According to HSE06 hybrid DFT, KYIn2I3Cl3 (P1) has a mean distance from I to its nearest neighbour of 3.056 Å.